Simulation summary

scheelite-type yttrium arsenate (I41/a) (temperature: 300 K) was studied in r2SCAN, where its a-axis lattice thermal conductivity equals 13 W/m·K, its b-direction phonon thermal conductivity kph equals 13 W/m·K and its lattice thermal conductivity along [001] equals 8.9 W/m·K.
Ag3Pt2Ba3 (Cmcm) was studied in r2SCAN, where its electronic density of states at the Fermi level N(EF) equals 0.27 per eV per atom.
Tl2AgNpCl8 (P2/m) was studied in r2SCAN+rVV10, where its density of states at the Fermi energy including spin-orbit interaction equals 0.25 per eV per atom.
Within r2SCAN, morinite (NaCa2Al2(PO4)2(OH)F4·2H2O) is found to have a C11 of 126 GPa, a C12 of 44.3 GPa, a C13 of 50.5 GPa, a C22 of 164 GPa, a C23 of 53.4 GPa and a C33 of 167 GPa.